* La2Ir3Ge5 (space group Ibam, orthorhombic): r2SCAN nearest neighbours (Ir–Ge) 2.44 Å, nearest neighbours (La–Ge) 3.05 Å